triclinic C₁₀H₁₃AgO₂S₂ (P1̄) by r²SCAN+rVV10 -> electrons per atom (filled shells, Ag 4d) 9.9, band centre from the valence band top (filled shells, Ag 4d) -2.50 eV, electrons per atom (filled shells, H 1s) 0.7, band centre from the valence band top (filled shells, H 1s) -6.24 eV, electrons per atom (filled shells, C 2p) 2.9, band centre from the valence band top (filled shells, C 2p) -5.58 eV
orthorhombic PaLiCsS₃ (Cmcm) by r²SCAN+rVV10 -> electrons per atom (filled shells, Cs 5p) 6.0, band centre from the valence band top (filled shells, Cs 5p) -9.31 eV, electrons per atom (filled shells, Pa 6d) 2.4, electrons per atom (filled shells, Pa 5f) 1.8, band centre from the valence band top (filled shells, Pa 5f) -1.27 eV, electrons per atom (filled shells, S 3p) 4.8
half-Heusler MnCoSb (F-43m) by DFT-r2SCAN -> electrons per atom (filled shells, Mn 3d) 5.6, band centre from the Fermi level (filled shells, Mn 3d) -2.82 eV, electrons per atom (filled shells, Co 3d) 8.1, band centre from the Fermi level (filled shells, Co 3d) -1.69 eV, electrons per atom (filled shells, Sb 5s) 1.6, band centre from the Fermi level (filled shells, Sb 5s) -10.13 eV
tetragonal Ni₂ThB₂C (I4/mmm) by DFT-r2SCAN -> electrons per atom (filled shells, Th 6d) 2.5, band centre from the Fermi level (filled shells, Th 6d) -3.75 eV, electrons per atom (filled shells, Th 5f) 0.6, band centre from the Fermi level (filled shells, Th 5f) -2.42 eV, electrons per atom (filled shells, Ni 3d) 8.7, band centre from the Fermi level (filled shells, Ni 3d) -2.44 eV
BaMgAu2 (R-3m) by DFT-r2SCAN -> electrons per atom (filled shells, Ba 5p) 6.0, band centre from the Fermi level (filled shells, Ba 5p) -14.13 eV, electrons per atom (filled shells, Au 5d) 9.8, band centre from the Fermi level (filled shells, Au 5d) -4.82 eV
tetragonal Pt₇ScGe₂ (I4/mmm) by DFT-r2SCAN -> electrons per atom (filled shells, Ge 4p) 2.8, band centre from the Fermi level (filled shells, Ge 4p) -5.11 eV
CaLaZn10 (Pmmm) by DFT-r2SCAN -> electrons per atom (filled shells, La 5d) 3.2, band centre from the Fermi level (filled shells, La 5d) -2.07 eV, electrons per atom (filled shells, La 4f) 0.2, band centre from the Fermi level (filled shells, La 4f) -1.59 eV, electrons per atom (filled shells, Zn 3d) 10, band centre from the Fermi level (filled shells, Zn 3d) -7.61 eV
triclinic CoBiF₆ (P1̄) by r²SCAN+U -> electrons per atom (filled shells, F 2p) 5.6, band centre from the valence band top (filled shells, F 2p) -2.87 eV
orthorhombic Cu₂BaSe₂ (Pnma) by DFT-r2SCAN -> electrons per atom (filled shells, Ba 5p) 6.0, band centre from the valence band top (filled shells, Ba 5p) -13.54 eV, electrons per atom (filled shells, Cu 3d) 9.8, band centre from the valence band top (filled shells, Cu 3d) -2.30 eV, electrons per atom (filled shells, Se 4p) 5.2, band centre from the valence band top (filled shells, Se 4p) -3.67 eV
cubic InMn₄Nb (F4̄3m) by DFT-r2SCAN -> electrons per atom (filled shells, In 5p) 2.7, band centre from the Fermi level (filled shells, In 5p) -3.49 eV
hexagonal Cu₅Mg (P6̄2m) by DFT-r2SCAN -> electrons per atom (filled shells, Cu 3d) 9.8, band centre from the Fermi level (filled shells, Cu 3d) -3.09 eV
monoclinic NH₄SbCl₆ (C2/c) by r²SCAN+rVV10 -> electrons per atom (filled shells, Sb 5p) 1.4, band centre from the valence band top (filled shells, Sb 5p) -3.95 eV, electrons per atom (filled shells, Cl 3p) 5.4, band centre from the valence band top (filled shells, Cl 3p) -1.38 eV
orthorhombic La₃SbS₂ (Immm) by r²SCAN+rVV10 -> electrons per atom (filled shells, La 5d) 2.0, electrons per atom (filled shells, La 4f) 0.2, band centre from the Fermi level (filled shells, La 4f) -2.26 eV, electrons per atom (filled shells, Sb 5s) 1.4, band centre from the Fermi level (filled shells, Sb 5s) -9.36 eV, electrons per atom (filled shells, Sb 5p) 3.6
Y2RuGa2 (C2/m) by DFT-r2SCAN -> electrons per atom (filled shells, Y 4d) 1.9, band centre from the Fermi level (filled shells, Y 4d) -1.93 eV, electrons per atom (filled shells, Ru 4d) 7.5, band centre from the Fermi level (filled shells, Ru 4d) -1.93 eV, electrons per atom (filled shells, Ga 4s) 1.1, band centre from the Fermi level (filled shells, Ga 4s) -6.57 eV
tetragonal Mn₉LaSi₄ (I4/mcm) by DFT-r2SCAN -> electrons per atom (filled shells, La 5d) 2.4, band centre from the Fermi level (filled shells, La 5d) -2.59 eV, electrons per atom (filled shells, La 4f) 0.2, band centre from the Fermi level (filled shells, La 4f) -1.82 eV, electrons per atom (filled shells, Mn 3d) 5.8, band centre from the Fermi level (filled shells, Mn 3d) -2.67 eV
rhombohedral Zn₉LaCa₂ (R3̄m) by DFT-r2SCAN -> electrons per atom (filled shells, La 5d) 3.2, band centre from the Fermi level (filled shells, La 5d) -2.20 eV, electrons per atom (filled shells, La 4f) 0.2, band centre from the Fermi level (filled shells, La 4f) -1.33 eV, electrons per atom (filled shells, Zn 3d) 10, band centre from the Fermi level (filled shells, Zn 3d) -7.49 eV
La2W2Si2C (C2/m) by DFT-r2SCAN -> electrons per atom (filled shells, La 5d) 2.2, electrons per atom (filled shells, La 4f) 0.2, band centre from the Fermi level (filled shells, La 4f) -1.98 eV, electrons per atom (filled shells, W 5d) 4.9, band centre from the Fermi level (filled shells, W 5d) -2.63 eV, electrons per atom (filled shells, Si 3p) 2.9
trigonal Nd₂ONBr (P3m1) by DFT-r2SCAN -> electrons per atom (filled shells, Br 4p) 5.4, band centre from the valence band top (filled shells, Br 4p) -3.35 eV
monoclinic CrPSe₂S₂ (C2/m) by r²SCAN+rVV10 -> electrons per atom (filled shells, Cr 3d) 4.7, band centre from the valence band top (filled shells, Cr 3d) -1.92 eV, electrons per atom (filled shells, P 3p) 2.9, electrons per atom (filled shells, Se 4p) 4.4, band centre from the valence band top (filled shells, Se 4p) -2.83 eV, electrons per atom (filled shells, S 3p) 4.5
orthorhombic ZnPd₃Sr₃ (Cmcm) by DFT-r2SCAN -> electrons per atom (filled shells, Pd 4d) 9.7, band centre from the Fermi level (filled shells, Pd 4d) -2.85 eV, electrons per atom (filled shells, Zn 3d) 10, band centre from the Fermi level (filled shells, Zn 3d) -7.30 eV
tetragonal RhZrMg₂ (I4/mmm) by DFT-r2SCAN -> electrons per atom (filled shells, Zr 4d) 3.3, band centre from the Fermi level (filled shells, Zr 4d) -2.10 eV, electrons per atom (filled shells, Rh 4d) 8.4, band centre from the Fermi level (filled shells, Rh 4d) -2.98 eV
rhombohedral Ru₃Hf₂Sb₂ (R3m) by DFT-r2SCAN -> electrons per atom (filled shells, Sb 5p) 3.3, band centre from the valence band top (filled shells, Sb 5p) -4.60 eV
orthorhombic SnCu₂Hf₂ (Cmmm) by DFT-r2SCAN -> electrons per atom (filled shells, Hf 5d) 3.2, band centre from the Fermi level (filled shells, Hf 5d) -2.32 eV, electrons per atom (filled shells, Cu 3d) 9.6, band centre from the Fermi level (filled shells, Cu 3d) -3.72 eV, electrons per atom (filled shells, Sn 5s) 1.3, band centre from the Fermi level (filled shells, Sn 5s) -8.19 eV
orthorhombic Ag₅SeO₄F₂ (Amm2) by DFT-r2SCAN -> electrons per atom (filled shells, F 2p) 5.7, band centre from the Fermi level (filled shells, F 2p) -5.43 eV
rhombohedral Zn₂NiSr (R3̄m) by DFT-r2SCAN -> electrons per atom (filled shells, Ni 3d) 9.1, band centre from the Fermi level (filled shells, Ni 3d) -1.53 eV, electrons per atom (filled shells, Zn 3d) 10, band centre from the Fermi level (filled shells, Zn 3d) -7.43 eV
tetragonal InCu₂SrS₄ (I4̄2m) by DFT-r2SCAN -> electrons per atom (filled shells, Cu 3d) 9.6, band centre from the Fermi level (filled shells, Cu 3d) -2.35 eV, electrons per atom (filled shells, In 5s) 1.0, band centre from the Fermi level (filled shells, In 5s) -7.08 eV, electrons per atom (filled shells, In 5p) 1.6, electrons per atom (filled shells, S 3p) 4.9
Tl2PbPo2 (R-3m) by r²SCAN+rVV10 -> electrons per atom (filled shells, Pb 6p) 1.8, band centre from the valence band top (filled shells, Pb 6p) -2.90 eV, electrons per atom (filled shells, Po 6p) 4.3, band centre from the valence band top (filled shells, Po 6p) -2.09 eV
monoclinic Ag₂PbO₂ (silver plumbite) (C2/c) by DFT-r2SCAN -> electrons per atom (filled shells, O 2p) 5.0, band centre from the valence band top (filled shells, O 2p) -3.25 eV
monoclinic NbFeNiO₄F₂ (Pm) by r²SCAN+U -> electrons per atom (filled shells, O 2p) 5.0, band centre from the valence band top (filled shells, O 2p) -2.73 eV, electrons per atom (filled shells, F 2p) 5.7, band centre from the valence band top (filled shells, F 2p) -4.11 eV
cubic Ni₉Co₇ (Pm3̄m) by DFT-r2SCAN -> electrons per atom (filled shells, Co 3d) 7.7, band centre from the Fermi level (filled shells, Co 3d) -2.98 eV, electrons per atom (filled shells, Ni 3d) 8.8, band centre from the Fermi level (filled shells, Ni 3d) -2.34 eV
trigonal Sn₃Sc₉N₂ (P3̄m1) by DFT-r2SCAN -> electrons per atom (filled shells, Sc 3d) 1.8, band centre from the Fermi level (filled shells, Sc 3d) -2.07 eV, electrons per atom (filled shells, Sn 5s) 1.4, band centre from the Fermi level (filled shells, Sn 5s) -8.32 eV, electrons per atom (filled shells, Sn 5p) 3.4, band centre from the Fermi level (filled shells, Sn 5p) -2.92 eV
cubic CrPS (P2₁3) by DFT-r2SCAN -> electrons per atom (filled shells, Cr 3d) 4.8, band centre from the valence band top (filled shells, Cr 3d) -1.77 eV, electrons per atom (filled shells, P 3p) 3.6, band centre from the valence band top (filled shells, P 3p) -2.65 eV, electrons per atom (filled shells, S 3p) 4.5, band centre from the valence band top (filled shells, S 3p) -3.83 eV